Computed values

Zn6TeS4Se (space group Cm) | Stillinger-Weber (force field) | unit cell volume 525.0 Å³ | number of formula units Z 2
AuSb (space group R-3m, No. 166) | SevenNet-0 (machine-learned potential) | unit-cell volume (hexagonal axes) 288.9 Å³ | number of atoms in the cell 12 | volume per atom 24.08 Å³
Sb4Te4SeS3 (space group P1, No. 1) | HSE06 hybrid DFT (remark: doubtful: the cells may differ in a second way, such as a distortion that only some of them made, so their differences needn't come from the stated change) | unit-cell volume 385.2 Å³ | number of formula units Z 1
Hf3TaSiGe (space group Aem2) | r2SCAN meta-GGA | volume of the unit cell 434.2 Å³ | number of formula units Z 4
zinc blende ZnS (space group F-43m, No. 216) | DFT (PBE) | cell volume (Z = 4) 160.5 Å³
W4SeTe7 (space group P3m1) | rev-vdW-DF2 | unit cell volume (12 atoms) 297.7 Å³
CaFe2AsN (space group Cmcm) | r2SCAN meta-GGA | volume of the conventional unit cell 287.6 Å³ | number of formula units Z 4
Sc3Hf2Si4 (space group P41212, No. 92) | r2SCAN meta-GGA | cell volume V 664.2 Å³ | number of atoms in the cell 36